DFT results

Cu5ZnAl2 [P4/mmm, #123] by r²SCAN => fraction of daylight transmitted by a 10-nm-thick film 46 %, bandwidth of hyperbolic dispersion 0.00 eV, average interband ε₂ between 800 and 2500 nm 3.6
AcPdGa [P-6m2, #187] by r²SCAN => fraction of daylight transmitted by a 10-nm-thick film 46 %, bandwidth of hyperbolic dispersion 0.00 eV, average interband ε₂ between 800 and 2500 nm 39
AuGeS [Amm2] by r²SCAN => fraction of daylight transmitted by a 10-nm-thick film 51 %, bandwidth of hyperbolic dispersion 0.54 eV, average interband ε₂ between 800 and 2500 nm 3.2
Y5AsSe4 [Immm, #71] by r²SCAN => fraction of daylight transmitted by a 10-nm-thick film 83 %, bandwidth of hyperbolic dispersion 0.00 eV, average interband ε₂ between 800 and 2500 nm 1.6
Ba4SrBi3O12 [C2/m, #12] by r²SCAN => fraction of daylight transmitted by a 10-nm-thick film 71 %, bandwidth of hyperbolic dispersion 0.65 eV, average interband ε₂ between 800 and 2500 nm 0.09
Cs2MgInSb2 [Ibam] by r²SCAN+rVV10 => fraction of daylight transmitted by a 10-nm-thick film 44 %, bandwidth of hyperbolic dispersion 0.46 eV, average interband ε₂ between 800 and 2500 nm 3.1
Cs3In2Cl7 [I4/mmm] by r²SCAN+rVV10 => fraction of daylight transmitted by a 10-nm-thick film 99 %, bandwidth of hyperbolic dispersion 0.35 eV, average interband ε₂ between 800 and 2500 nm 2.1
Ba2LaAg3O6 [P4/mmm, #123] by r²SCAN => fraction of daylight transmitted by a 10-nm-thick film 90 %, bandwidth of hyperbolic dispersion 1.01 eV, average interband ε₂ between 800 and 2500 nm 0.56
CH3NH3InI3 [Pm, #6] by r²SCAN+rVV10 => fraction of daylight transmitted by a 10-nm-thick film 86 %, bandwidth of hyperbolic dispersion 0.36 eV, average interband ε₂ between 800 and 2500 nm 0.00
CaLaBr4 [C2/c, #15] by r²SCAN+rVV10 => fraction of daylight transmitted by a 10-nm-thick film 82 %, bandwidth of hyperbolic dispersion 0.83 eV, average interband ε₂ between 800 and 2500 nm 0.76
Ca6Ag2Ga [Fmmm, #69] by r²SCAN => fraction of daylight transmitted by a 10-nm-thick film 59 %, bandwidth of hyperbolic dispersion 0.00 eV, average interband ε₂ between 800 and 2500 nm 35
La5B2N6 [C2/m] by r²SCAN => fraction of daylight transmitted by a 10-nm-thick film 67 %, bandwidth of hyperbolic dispersion 0.44 eV, average interband ε₂ between 800 and 2500 nm 3.3
Ba5Au4In [P4/mmm, #123] by r²SCAN => fraction of daylight transmitted by a 10-nm-thick film 50 %, bandwidth of hyperbolic dispersion 0.00 eV, average interband ε₂ between 800 and 2500 nm 18
Ca2BN [C2/m] by r²SCAN+rVV10 => fraction of daylight transmitted by a 10-nm-thick film 58 %, bandwidth of hyperbolic dispersion 0.00 eV, average interband ε₂ between 800 and 2500 nm 14
Ac4AgO7 [C2/m, #12] by r²SCAN => fraction of daylight transmitted by a 10-nm-thick film 87 %, bandwidth of hyperbolic dispersion 1.14 eV, average interband ε₂ between 800 and 2500 nm 0.01
CaNb3S6 [P6322] by r²SCAN => fraction of daylight transmitted by a 10-nm-thick film 44 %, bandwidth of hyperbolic dispersion 0.30 eV, average interband ε₂ between 800 and 2500 nm 0.03
ZnC [P-3m1, #164] by r²SCAN+rVV10 => fraction of daylight transmitted by a 10-nm-thick film 56 %, bandwidth of hyperbolic dispersion 1.22 eV, average interband ε₂ between 800 and 2500 nm 11